DFT results

## Ag4SnSe5 (I4/m)
r2SCANh results
net magnetic moment: 0.00 μB/formula unit

## Zn17MnW18N36 (P-3m1)
r2SCAN results
remark: the magnetic order is undecided
magnetic moment: 5.00 μB/formula unit

## AgCu2AlO4 (I-42m)
HSE06 results
remark: another spin order may be lower
net magnetisation per formula unit: 2.0 μB

## LiGdSi2N4 (I-4)
r2SCAN results
remark: the magnetic order is undecided
net magnetisation per formula unit: 7.00 μB